crystal & symmetry & theory & result \\
\hline
Li3CaCuN2 & No. 74 & DFT-r2SCAN & volume of the unit cell 356.2 Å³; number of formula units Z 4 \\
SnSi4 & C2 & DFT-PBEsol & cell volume 448.6 Å³; number of formula units Z 4 \\